Simulation summary

| Crystal | Space group | Functional | Energy above hull [meV/atom] | Cohesive energy [eV/atom] | States at Fermi level [per eV per atom] | Unenhanced Sommerfeld coefficient [mJ/(mol K²)] | Density [g/cm³] |
|---|---|---|---|---|---|---|---|
| V$_{6}$BC$_{3}$ | P2$_{1}$/m | r2SCAN | 58 | 6.31 | 0.52 | 12.2 | 5.85 |